DFT results

| crystal | space group | method | unit cell volume (Z = 4) [Å³] |
|---|---|---|---|
| Cd3 Ga2 In1 Zr10 | Fmm2 | PET-OMat-S (machine-learned potential) | 1391 |